According to r2SCAN+rVV10 shifted to the HSE06 gap, CeAg3Cl7 in Cm, no. 8 has a long-wavelength refractive index of 2.21, a high-frequency relative permittivity of 4.89, a refractive index at 589 nm of 2.32, a long-wavelength Δn of 0.073, a Δn(589 nm) of 0.791 and an energy at which direct absorption first reaches 1 per micrometre of 1.47 eV.

At the DFT (r2SCAN) level, CuGa5 in I4/mcm, no. 140 shows a mean Cu Bader volume of 13.7 Å3 and a mean Ga Bader volume of 17.2 Å3.

According to DFT (r2SCAN), LaMnSiO5 in C2/c, no. 15 has a maximum local magnetic moment of 3.12 μ_B, a Js of 0.00 T and an E(lowest non-FM order) − E(FM) of -19 meV per magnetic atom.

At the DFT (r2SCAN) level, ordered Mg0.125Zn0.875O in Cm, no. 8 (remark: without LO-TO splitting) shows a highest-frequency Γ mode without LO–TO splitting of 554 cm^-1.

According to TASK, MgPbSi2Sb4 in I-4, no. 82 (keeping the MgCdSi2Sb4 lattice) has a density of states N(E) averaged over approximately EF ± 0.2 eV of 0.106 states/eV per atom.

At the r2SCAN+rVV10 shifted to the HSE06 gap level, Cs3NbPo4 in I-43m, no. 217 shows a long-wavelength refractive index of 2.45, a high-frequency relative permittivity of 6.02, a refractive index at 589 nm of 2.99, an energy at which direct absorption first reaches 1 per micrometre of 1.69 eV, a theoretical energy difference ΔE (absorption onset minus band gap) of 0.00 eV and an energy at which direct absorption first reaches 10 per micrometre of 2.12 eV.

According to DFT (r2SCAN), HfWGa in Pmmn, no. 59 has an elastic stiffness constant C11 of 235 GPa, an elastic stiffness constant C12 of 205 GPa, an elastic stiffness constant C13 of 99.8 GPa, an elastic stiffness constant C22 of 237 GPa, an elastic stiffness constant C23 of 108 GPa and an elastic stiffness constant C33 of 342 GPa.

At the hybrid DFT (HSE06) level, ZnSeO4 in I4_1/a, no. 88 shows a theoretical direct band gap of 4.649 eV.